First-principles data

SrAu2Si2 (I4/mmm) by r²SCAN => interband ε_2 at 3 eV 15, interband ε_2 at 5 eV 5.5
C2 Nb4 S1 Zn1 (P-6m2, no. 187) by r²SCAN => interband ε_2 at 0.5 eV 48, interband ε_2 at 0.75 eV 42, interband ε_2 at 1 eV 43, interband ε_2 at 1.25 eV 37, interband ε_2 at 1.5 eV 34, interband ε_2 at 2 eV 15
Cu3 Ge2 Sc3 Si1 (P-62m, no. 189) by r²SCAN => interband ε_2 at 0.5 eV 22, interband ε_2 at 0.75 eV 25, interband ε_2 at 1 eV 28, interband ε_2 at 1.25 eV 27, interband ε_2 at 1.5 eV 22, interband ε_2 at 2 eV 18
Ru6 Sc5 Ta1 (Cmmm, no. 65) by r²SCAN => interband ε_2 at 3 eV 16, interband ε_2 at 5 eV 13
L12 Mn3Rh by r²SCAN => interband ε_2 at 0.5 eV 18, interband ε_2 at 0.75 eV 21, interband ε_2 at 1 eV 26, interband ε_2 at 1.25 eV 30, interband ε_2 at 1.5 eV 45, interband ε_2 at 2 eV 28
Pt1 Sc6 Zn5 (Cmmm, no. 65) by r²SCAN => interband ε_2 at 3 eV 9.9, interband ε_2 at 5 eV 8.0
Ag2 Ga1 Zn1 (Fm-3m, no. 225) by r²SCAN => interband ε_2 at 0.5 eV 20, interband ε_2 at 0.75 eV 12, interband ε_2 at 1 eV 21, interband ε_2 at 1.25 eV 34, interband ε_2 at 1.5 eV 38, interband ε_2 at 2 eV 25
As2 Cr1 Cu1 Sr1 (I-4m2, no. 119) by r²SCAN => interband ε_2 at 0.5 eV 20, interband ε_2 at 0.75 eV 19, interband ε_2 at 1 eV 8.6, interband ε_2 at 1.25 eV 7.0, interband ε_2 at 1.5 eV 4.3, interband ε_2 at 2 eV 7.7
In1 Te2 (Cmcm, no. 63) by r2SCAN+rVV10 => interband ε_2 at 3 eV 9.9, interband ε_2 at 5 eV 8.6
Ir1 Mg4 Pd2 (R-3m, no. 166) by r²SCAN => interband ε_2 at 3 eV 7.6, interband ε_2 at 5 eV 3.3
Mn2FeCo (F-43m) by r²SCAN => interband ε_2 at 0.5 eV 37, interband ε_2 at 0.75 eV 38, interband ε_2 at 1 eV 17, interband ε_2 at 1.25 eV 13, interband ε_2 at 1.5 eV 13, interband ε_2 at 2 eV 23
Cu3 Mg1 Ni2 (P6/mmm, no. 191) by r²SCAN => interband ε_2 at 0.5 eV 90, interband ε_2 at 0.75 eV 41, interband ε_2 at 1 eV 31, interband ε_2 at 1.25 eV 23, interband ε_2 at 1.5 eV 16, interband ε_2 at 2 eV 13
Ca3CuAl3 (C2/m) by r²SCAN => interband ε_2 at 3 eV 5.6, interband ε_2 at 5 eV 4.5
Ti6MoRu5 (Immm) by r²SCAN => interband ε_2 at 0.5 eV 30, interband ε_2 at 0.75 eV 20, interband ε_2 at 1 eV 11, interband ε_2 at 1.25 eV 11, interband ε_2 at 1.5 eV 21, interband ε_2 at 2 eV 44
Sm2 Tl1 (Pmmn, no. 59) by r²SCAN => interband ε_2 at 3 eV 13, interband ε_2 at 5 eV 6.0
Ag1 Cu2 Zn6 (C2/m, no. 12) by r²SCAN => interband ε_2 at 0.5 eV 86, interband ε_2 at 0.75 eV 55, interband ε_2 at 1 eV 36, interband ε_2 at 1.25 eV 20, interband ε_2 at 1.5 eV 16, interband ε_2 at 2 eV 25
Ca1 In1 Pt1 Sn1 (Amm2, no. 38) by r²SCAN => interband ε_2 at 0.5 eV 39, interband ε_2 at 0.75 eV 31, interband ε_2 at 1 eV 29, interband ε_2 at 1.25 eV 24, interband ε_2 at 1.5 eV 22, interband ε_2 at 2 eV 18
BaPt4Sn2 (I4/mcm) by r²SCAN => interband ε_2 at 0.5 eV 35, interband ε_2 at 0.75 eV 32, interband ε_2 at 1 eV 30, interband ε_2 at 1.25 eV 17, interband ε_2 at 1.5 eV 13, interband ε_2 at 2 eV 13
Ta2Pd3Pt4 (C2/m) by r²SCAN => interband ε_2 at 0.5 eV 66, interband ε_2 at 0.75 eV 38, interband ε_2 at 1 eV 32, interband ε_2 at 1.25 eV 29, interband ε_2 at 1.5 eV 29, interband ε_2 at 2 eV 27
B2 Nb5 P1 (I4/mcm, no. 140) by r²SCAN => interband ε_2 at 3 eV 17, interband ε_2 at 5 eV 13
Co6 Pt1 Rh1 (P-6m2, no. 187) by r²SCAN => interband ε_2 at 3 eV 14, interband ε_2 at 5 eV 6.2
BaZnSn2 (Cmcm) by r²SCAN => interband ε_2 at 3 eV 17, interband ε_2 at 5 eV 5.6
Cu1 Ga2 Sr1 (Cmcm, no. 63) by r²SCAN => interband ε_2 at 3 eV 14, interband ε_2 at 5 eV 5.0
InZrSe2 (P-3m1) by r2SCAN+rVV10 => interband ε_2 at 3 eV 8.8, interband ε_2 at 5 eV 12
Cr4 Mn1 Nb5 (P4/mmm, no. 123) by r²SCAN => interband ε_2 at 0.5 eV 22, interband ε_2 at 0.75 eV 14, interband ε_2 at 1 eV 16, interband ε_2 at 1.25 eV 21, interband ε_2 at 1.5 eV 24, interband ε_2 at 2 eV 31
Ag1 Sc2 Zr1 (Imm2, no. 44) by r²SCAN => interband ε_2 at 0.5 eV 99, interband ε_2 at 0.75 eV 59, interband ε_2 at 1 eV 37, interband ε_2 at 1.25 eV 24, interband ε_2 at 1.5 eV 20, interband ε_2 at 2 eV 20
Ir1 Pt2 Te6 (C2/m, no. 12) by r2SCAN+rVV10 => interband ε_2 at 0.5 eV 25, interband ε_2 at 0.75 eV 16, interband ε_2 at 1 eV 15, interband ε_2 at 1.25 eV 19, interband ε_2 at 1.5 eV 16, interband ε_2 at 2 eV 17
Al8 Mo2 W1 (C2/m, no. 12) by r²SCAN => interband ε_2 at 3 eV 20, interband ε_2 at 5 eV 17
In5 Mg4 Sn1 (P4/mmm, no. 123) by r²SCAN => interband ε_2 at 3 eV 6.1, interband ε_2 at 5 eV 1.1
Au8 Mg1 Pd2 (Immm, no. 71) by r²SCAN => interband ε_2 at 3 eV 10, interband ε_2 at 5 eV 5.0
ScHfRhGa (P4mm) by r²SCAN => interband ε_2 at 0.5 eV 34, interband ε_2 at 0.75 eV 31, interband ε_2 at 1 eV 28, interband ε_2 at 1.25 eV 30, interband ε_2 at 1.5 eV 29, interband ε_2 at 2 eV 18
Ruddlesden-Popper Sr2FeO4 by r2SCAN+U => interband ε_2 at 0.5 eV 3.5, interband ε_2 at 0.75 eV 2.1, interband ε_2 at 1 eV 1.5, interband ε_2 at 1.25 eV 0.99, interband ε_2 at 1.5 eV 0.78, interband ε_2 at 2 eV 1.3